Calculated properties

PBEsol+DMFT gives Rh2B3 in P63/mmc a coefficient of the T-linear term in the electronic heat capacity of 5.165 mJ/(mol K²). PET-OMAD-S (machine-learned potential) predicts that Y3AlO in Pm-3m has a lowest optical phonon frequency at Γ (imaginary shown as negative) of 152.1 1/cm, a mean linear expansion coefficient α at room temperature of 10.78 10⁻⁶/K, a Grüneisen constant γ at room temperature of 1.476, an isobaric heat capacity at room temperature of 114.50 J/(mol K) and an entropy S at T = 298.15 K of 147.65 J/(mol K). PBEsol+DMFT gives NbAlCo2 in I-4m2 a coefficient of the T-linear term in the electronic heat capacity of 13.496 mJ/(mol K²). r2SCAN+rVV10 predicts that SiSe2 in I-42d has a constant-volume heat capacity at 50 K of 23.1 J/(mol K), a constant-volume heat capacity at 100 K of 40.8 J/(mol K), a constant-volume heat capacity at 200 K of 58.8 J/(mol K), a constant-volume heat capacity at 298 K of 66.3 J/(mol K), a constant-volume heat capacity at 600 K of 72.3 J/(mol K) and a constant-volume heat capacity at 1000 K of 73.8 J/(mol K). DFT (r2SCAN) predicts that CdSiAsP in Cc has a constant-volume heat capacity at 50 K of 25.6 J/(mol K), a constant-volume heat capacity at 100 K of 50.0 J/(mol K), a constant-volume heat capacity at 200 K of 77.2 J/(mol K), a constant-volume heat capacity at 298 K of 88.0 J/(mol K), a constant-volume heat capacity at 600 K of 96.4 J/(mol K) and a constant-volume heat capacity at 1000 K of 98.4 J/(mol K). DFT (r2SCAN) gives TiMo3 in P4/mmm an entropy S at T = 298.15 K of 114.36 J/(mol K). PET-OMAD-S (machine-learned potential) gives GaAlB2N4 in Pm a lowest optical phonon frequency at Γ (imaginary shown as negative) of 196.8 1/cm, a mean linear expansion coefficient α at room temperature of 3.680 10⁻⁶/K, a Grüneisen constant γ at room temperature of 1.046, an isobaric heat capacity at room temperature of 107.28 J/(mol K) and an entropy S at T = 298.15 K of 69.104 J/(mol K). r2SCAN+U predicts that Mg14ZnFeO16 in P4/mmm has a constant-volume heat capacity at 50 K of 22 J/(mol K), a constant-volume heat capacity at 100 K of 147 J/(mol K), a constant-volume heat capacity at 200 K of 445 J/(mol K), a constant-volume heat capacity at 298 K of 598 J/(mol K), a constant-volume heat capacity at 600 K of 739 J/(mol K) and a constant-volume heat capacity at 1000 K of 778 J/(mol K). DFT (r2SCAN) predicts that CsTcO4 in Pnma has a S_vib at 50 K of 45.6 J/(mol K), a S_vib at 100 K of 91.2 J/(mol K), a S_vib at 200 K of 152.4 J/(mol K), a S_vib at 298 K of 195.6 J/(mol K), a S_vib at 600 K of 283.8 J/(mol K) and a S_vib at 1000 K of 355.8 J/(mol K). DFT (r2SCAN) gives CaRh2 in P63/mmc a hull distance of 0.0 meV atom⁻¹, an energy of cohesion of 4.77 eV atom⁻¹, a total DOS at the Fermi energy of 0.62 per eV per atom, a Sommerfeld constant without mass enhancement of 4.38 mJ/(mol K²) and a mass density of 7.75 g cm⁻³. r2SCAN+rVV10 gives RbCH4 in Pnma a hull distance of 64 meV atom⁻¹, an energy of cohesion of 3.17 eV atom⁻¹, a total DOS at the Fermi energy of 0.15 per eV per atom, a Sommerfeld constant without mass enhancement of 2.16 mJ/(mol K²) and a mass density of 1.19 g cm⁻³. DFT (r2SCAN) gives Sr3Pd4As4 in Pmmm a hull distance of 0.0 meV atom⁻¹, an energy of cohesion of 4.01 eV atom⁻¹, a total DOS at the Fermi energy of 0.31 per eV per atom, a Sommerfeld constant without mass enhancement of 7.9 mJ/(mol K²) and a mass density of 6.88 g cm⁻³.